Calculated properties

| Crystal | Space group | Functional | Remark | Result |
|---|---|---|---|---|
| inverse Heusler CoFe2Si | - | SCAN+rVV10 | - | total magnetic moment 5.01 μB/formula unit |
| Cu2O3V | No. 12 | r2SCAN+U | the magnetic order is undecided | magnetic moment per formula unit 0.00 μB |
| GaSe8Y4 | No. 216 | r2SCAN+rVV10 | - | total spin moment per formula unit 0.00 μB |
| CdHg3Se4 | No. 31 | r²SCAN | - | total spin moment per formula unit 0.00 μB |
| AsMn2Pd8 | No. 123 | r²SCAN | - | net magnetic moment 0.00 μB/formula unit |
| VPd3 | P63/mmc | GGA-PBEsol | other calculations of this phase find no net moment | net moment per formula unit 1.05 μB |
| FeGe2 | No. 140 | GGA-PBEsol | other calculations of this phase find no net moment | net moment per formula unit 1.08 μB |
| Au3Co2 | No. 166 | GGA-PBE | another spin order may be lower | net moment per formula unit 3.67 μB |